DFT results

intermetallic NiZnSn (F-43m, #216); DFT-r2SCAN; per-atom electron population of the occupied Ni(3d) states 9.0; DOS-weighted average of E − E<sub>F</sub> over occupied Ni 3d states -1.93 eV; per-atom electron population of the occupied Zn(3d) states 10; DOS-weighted average of E − E<sub>F</sub> over occupied Zn 3d states -7.33 eV; per-atom electron population of the occupied Sn(5s) states 1.6; DOS-weighted average of E − E<sub>F</sub> over occupied Sn 5s states -7.66 eV